Simulation summary

| Compound | Symmetry | Functional | Result |
|---|---|---|---|
| monoclinic magnesium vanadium fluoride MgV2F12 | P2_1, No. 4 | r2SCAN+U+rVV10 | barrier to sliding 1.02 meV/Å²; barrier to sliding, at the harder gap if there are two 1.02 meV/Å² |
| monoclinic FeS2C2N2 | C2/m, No. 12 | r2SCAN+rVV10 | barrier to sliding 3.38 meV/Å²; barrier to sliding, at the harder gap if there are two 3.38 meV/Å² |
| hexagonal zirconium telluride ZrTe2 | P6_3mc, No. 186 | r2SCAN+D4 | barrier to sliding 1.07 meV/Å²; barrier to sliding, at the harder gap if there are two 1.07 meV/Å² |
| monoclinic MnGe2Se4 | C2/m, No. 12 | r2SCAN+rVV10 | barrier to sliding 1.83 meV/Å²; barrier to sliding, at the harder gap if there are two 1.83 meV/Å² |
| SiAs | P-3m1 | r2SCAN+D4 | barrier to sliding 1.84 meV/Å²; barrier to sliding, at the harder gap if there are two 1.84 meV/Å² |
| Ga8Si48Te7 | R3m | r2SCAN+D4 | barrier to sliding 1.16 meV/Å² |
| rhombohedral scandium indium selenide ScIn2Se4 | R-3m, No. 166 | r2SCAN+rVV10 | barrier to sliding 1.75 meV/Å²; barrier to sliding, at the harder gap if there are two 1.75 meV/Å² |
| Ag14Co17Mn4O42 | P3 | r2SCAN+U+rVV10 | barrier to sliding 0.85 meV/Å² |